compound & space group & theory & bulk modulus [GPa] \\
\hline
tetragonal intermetallic ScZr$_4$Co$_5$ & P4/mmm & DFT-r2SCAN & 125 \\
tetragonal intermetallic ScZr$_2$Al & P4/mmm & DFT-PBEsol & 89 \\
MgCdZnHgSe4 & Pmm2 & DFT-PBEsol & 54 \\
monoclinic cobalt ruthenium telluride CoRuTe$_4$ & P2$_1$/c & DFT-r2SCAN & 83 \\
tetragonal intermetallic Ni$_5$PdSn$_2$ & I4/mmm & DFT-PBEsol & 189 \\
tetragonal intermetallic SrAu$_2$Al$_2$ & I4/mmm & DFT-r2SCAN & 73 \\
tetragonal CaGeNNi & P4/nmm & DFT-r2SCAN & 116 \\
HfTiCSi & R3m & SevenNet-l3i5 (machine-learned potential) & 169 \\